DFT results

| Formula | Symmetry | System | experiment | Method | Result |
|---|---|---|---|---|---|
| Ag4 Au2 Ga1 | Cmmm | - | - | r²SCAN | NN Au–Ga separation 2.62 Å; NN Ag–Ga separation 2.80 Å; NN Ag–Au separation 2.83 Å |
| S4 Se2 Ti1 W2 | P3m1 | - | - | r²SCAN+rVV10 | CIELAB lightness L* 64; a* -1; b* coordinate in CIELAB colour space -5; CIELAB chroma 6 |
| Al1 Fe2 | I4/mmm | - | - | r²SCAN | average Fe Bader charge -0.66 e; average Al Bader charge 1.32 e |
| As1 Cu1 Ge1 S1 | R3m | electrons | - | HSE06 + spin-orbit coupling | Seebeck coefficient S at T = 600 K and doping concentration 1e+18 cm⁻³ -356 uV/K; Seebeck coefficient S at T = 600 K and doping concentration 1e+19 cm⁻³ -249 uV/K; Seebeck coefficient S at T = 600 K and doping concentration 1e+20 cm⁻³ -147 uV/K |
| As2 Au1 Cs1 K4 | P6₃/mmc | - | - | r²SCAN+rVV10 | E_f -0.55 eV/atom |
| Ni(ClO4)2 | R-3 | - | - | r²SCAN+U | theoretical density 2.92 g/cc; E_hull (compound itself excluded from the hull) 43 meV atom⁻¹ |
| Sc6InP2S3 | C2/m | - | - | r²SCAN | interband contribution to ε_2 at 3 eV 6.6; interband contribution to ε_2 at 5 eV 7.5 |
| orthorhombic K₃SbS₄ | - | - | - | r²SCAN+rVV10 | C11 31.9 GPa; C12 15.6 GPa; C13 10.2 GPa; C22 31.1 GPa; C23 7.2 GPa; C33 44.6 GPa |
| Ga2 Ir2 La3 | Pbcm | - | - | r²SCAN | density of states at the Fermi level 0.51 per eV per atom |
| In3 Ni1 Sc8 | P6₃mc | - | - | r²SCAN | volume 22.1 Å3/atom |
| ReO3-type UO₃ | - | electrons | - | HSE06 + spin-orbit coupling | Seebeck coefficient S at T = 600 K and doping concentration 1e+18 cm⁻³ -811 uV/K; Seebeck coefficient S at T = 600 K and doping concentration 1e+19 cm⁻³ -613 uV/K; Seebeck coefficient S at T = 600 K and doping concentration 1e+20 cm⁻³ -414 uV/K; Seebeck coefficient S at T = 600 K and doping concentration 1e+21 cm⁻³ -218 uV/K |
| Nb1 O4 Sc1 | Pnc2 | Ti_Nb | - | r²SCAN with HSE06 band edges | zero-phonon line energy E_ZPL for capture of an electron by the defect with charge 0 3.82 eV |
| Br5 Ce1 Rb1 | C2/c | - | - | r²SCAN+rVV10 | effective mass of holes in a direction inclined at 10° to [101̄] 3.1 m_0; effective mass of holes in a direction inclined at 14° to [101] 5.3 m_0; m_h* (∥ b) 12 m_0 |
| Nb2C | P-3m1 | - | density 7.85 g/cm³ (Mo2C type, x-ray) | PBEsol | theoretical density 7.93 g/cc; E_hull (compound itself excluded from the hull) 17 meV atom⁻¹; D(E_F) 0.44 per eV per atom |
| C15 Laves phase BaPd2 | Fd-3m | - | - | PET-OMAD-S (machine-learned potential) | E_f -0.57 eV/atom |
| Ba1 Cd2 O5 Sr2 | C2/m | - | - | MACE-MPA-0+D3(BJ) (machine-learned potential) | lowest zone-center optical phonon frequency (negative if imaginary) 43.21 cm^-1 |
| Al1 Mg1 Pd2 | P4/mmm | - | - | r²SCAN | CIELAB lightness L* 82; a* 3; b* coordinate in CIELAB colour space 29; CIELAB chroma 29 |
| Cu2CdSiTeS3 | Cm | - | - | DD-r²SCANH with spin-orbit coupling | calculated band gap E_g 1.83 eV |
| Co1 Cr2 Se4 | Fd3̄m | - | - | r²SCAN | mean Bader atomic volume of cobalt 14.6 Å^3; mean Bader atomic volume of chromium 10.6 Å^3; mean Bader atomic volume of selenium 26.8 Å^3 |
| Li8 O6 Pu1 | R3̄ | - | - | r²SCAN+U | volume 9.6 Å3/atom |
| Ba2 Ge3 Mg1 Pd4 | P4̄m2 | - | - | r²SCAN | n(Ba 5p) per atom summed over filled states 6.0; occupied Ba 5p band center relative to the Fermi level -13.37 eV; n(Pd 4d) per atom summed over filled states 9.4; occupied Pd 4d band center relative to the Fermi level -3.27 eV; n(Ge 4s) per atom summed over filled states 1.6; occupied Ge 4s band center relative to the Fermi level -8.51 eV |
| B2 Fe5 Si1 | I4/mcm | - | - | r²SCAN | volume 9.9 Å3/atom |
| In0.5Ga0.5P/In0.3125Al0.6875As0.625P0.375 on GaAs(001) | - | - | - | HSE06 + spin-orbit coupling | electron barrier from In₀.₅Ga₀.₅P into In₀.₃₁₂₅Al₀.₆₈₇₅As₀.₆₂₅P₀.₃₇₅ 0.0175 eV; hole barrier from In₀.₅Ga₀.₅P into In₀.₃₁₂₅Al₀.₆₈₇₅As₀.₆₂₅P₀.₃₇₅ -0.0330 eV; calculated band gap E_g of In₀.₅Ga₀.₅P 1.94 eV; calculated band gap E_g of In₀.₃₁₂₅Al₀.₆₈₇₅As₀.₆₂₅P₀.₃₇₅ 1.92 eV |
| I4̄ Ni₃P(110)/C2/m In₂Ge₂O₇(110) stack | - | - | - | r²SCAN+rVV10 | shortest interatomic distance across the interface 1.96 Å; interface dipole -0.69 eV |